DFT results

Ga2CuTe4 [No. 40] by DFT (PBEsol) => unit cell volume (Z = 4) 786.4 Å³
GaCuCaBa [No. 38] by r2SCAN meta-GGA => unit cell volume 243.3 Å³, number of atoms in the cell 8
Ta3Pd [Cmmm] by r2SCAN meta-GGA => unit cell volume 136.7 Å³, number of formula units Z 2, volume per atom 17.09 Å³
AlSc2Ga3P6 [No. 157] by DFT (PBEsol) => unit cell volume 264.6 Å³, number of formula units Z 1
FeGe2 [No. 140] by r2SCAN meta-GGA (remark: doubtful) => unit cell volume (12 atoms) 172.4 Å³
InAl3Sb4 [P3m1] by rev-vdW-DF2 => unit cell volume 253.1 Å³, number of formula units Z 1
La2MgAu4Si3 [P-4m2] by r2SCAN meta-GGA => unit cell volume 202.6 Å³, number of atoms in the cell 10
AlMg2AgS4 [No. 82] by r2SCAN meta-GGA => unit cell volume (Z = 2) 351.4 Å³
Au2CoY6 [No. 14] by r2SCAN meta-GGA => unit cell volume (Z = 2) 485.8 Å³
Na2Te2 [No. 194] by HSE06 hybrid DFT => unit cell volume (Z = 2) 258.2 Å³
In2Ba3Ge2 [No. 71] by DFT (PBEsol) => unit cell volume (Z = 2) 464.4 Å³
rock-salt InP by PBEsol+D3 => unit cell volume (8 atoms) 159.2 Å³, volume per atom 19.91 Å³